Simulation summary

rhombohedral Pb2CdSnTe4 (No. 160) | DFT (PBEsol) | volume of the unit cell (hexagonal axes) 747.8 Å³ | number of atoms in the cell 24
monoclinic Zr4RuPt3Si4 (No. 6) | SevenNet-0 (machine-learned potential) | unit cell volume 198.6 Å³ | number of formula units Z 1
Ni3Sn-type ZrNi3 | r2SCAN meta-GGA | conventional cell volume 102.5 Å³ | number of atoms in the cell 8
Mg2AlGa3Te8 (C2) | HSE06 hybrid DFT | volume of the unit cell 915.8 Å³ | number of formula units Z 2
rhombohedral CuSbC2O6 (No. 148) | PET-MAD-S 1.6 (machine-learned potential) | unit cell volume (hexagonal axes) 336.6 Å³ | number of formula units Z 3
MgO (Fm-3m) | BEEF-vdW | volume of the conventional unit cell (8 atoms) 77.42 Å³
trigonal Mo4S5Se3 (No. 156) | r2SCAN+D3(BJ) | conventional cell volume (12 atoms) 225.7 Å³ | volume per atom 18.81 Å³
tetragonal CsMnCl4 (No. 127) | r2SCAN+U+rVV10 | conventional cell volume (Z = 2) 360.2 Å³ | volume per atom 30.02 Å³
trigonal WTi3N4 (No. 164) | PET-MAD-S 1.6 (machine-learned potential) | unit cell volume 78.92 Å³ | number of formula units Z 1
trigonal WAlN2 (No. 156) | DFT (PBEsol) | volume of the unit cell (Z = 1) 44.04 Å³
orthorhombic YRu2CP (No. 63) | DFT (PBEsol) | unit cell volume 285.7 Å³ | number of atoms in the cell 20
orthorhombic TlAuSe (No. 63) | r2SCAN+rVV10 | cell volume 336.8 Å³ | number of formula units Z 4